phonons at Γ and the response to a field (r2SCAN) run on AlSb in P6₃mc finished: AMSET input static dielectric constant ε0 = 11.5, effective POP energy = 41 meV
r2SCAN+rVV10 run on SrPbSiS₄ in P2₁/m finished: electron effective mass for density of states calculations = 0.79 mₑ, NC (300 K) = 1.8e+19 cm^-3, CB1–CB2 separation = 0.16 eV, mh* = 1.6 mₑ, valence-band density-of-states effective mass = 4.1 mₑ, hole effective density of states (Nv) at 300 K = 2.1e+20 cm^-3
r2SCAN run on Ti₂TaWN₄ in P6̄m2 (remark: the magnetic order is undecided) finished: net magnetization = 0.11 Bohr magnetons per atom
r2SCAN+rVV10 run on InAs2Se6 in C2/c finished: shear modulus = 8.3 GPa, Young's modulus of elasticity = 21.2 GPa, Poisson's ratio = 0.27, ρ_calc = 4.45 g cm⁻³, bulk modulus = 10.9 GPa, universal anisotropic index = 4.1